Calculated properties

BaAu2Sn2 [P4/nmm], (100) surface, ending in BaAu2Sn2 over BaAu2Sn2; DFT (r2SCAN); Δz of surface Ba (positive away from the slab center): -0.07 Å; Δz of surface Au (positive away from the slab center): -0.19 Å
NbVF6 [P-1], (011) surface, ending in F over 2 F; r²SCAN+U; Δz of surface F (positive away from the slab center): -0.01 Å
rock-salt AlN(100) slab, top layer AlN, then AlN; DFT (r2SCAN); Δz of surface Al (positive away from the slab center): -0.03 Å; Δz of surface N (positive away from the slab center): 0.04 Å
TbAsSe(010) slab [Pnma], top layer TbAsSe, then TbAsSe; DFT (r2SCAN); Δz of surface Tb (positive away from the slab center): -0.30 Å; Δz of surface As (positive away from the slab center): -0.01 Å; Δz of surface Se (positive away from the slab center): 0.30 Å
body-centered cubic Zr(110) slab, top layer Zr, then Zr; DFT (r2SCAN); Δz of surface Zr (positive away from the slab center): -0.08 Å
Sn2H3CPO3Cl2(01-1) slab [P-1], top layer H (out of SnH), then HC (out of HCOCl), Sn, H, O, a half layer of P2O2, OCl (out of HCOCl), Cl, Sn (out of SnH) and SnH; r²SCAN+rVV10; Δz of surface H (positive away from the slab center): 0.05 Å
C12H12CdN12 [P-1], (110) surface, ending in H over H and N; r²SCAN+rVV10; Δz of surface H (positive away from the slab center): 0.13 Å